Crystal; Functional; Minority-spin transport electron-phonon coupling constant
cementite-type triiron boride; GGA-PBEsol; 0.74